First-principles data

1. ScIrCoSn [F-43m]: mTASK (remark: other calculations of this phase find no net moment) magnetic moment 1.12 μB/formula unit
2. CsPb [Pm-3m]: DFT (PBE) magnetic moment 3.0 μB/formula unit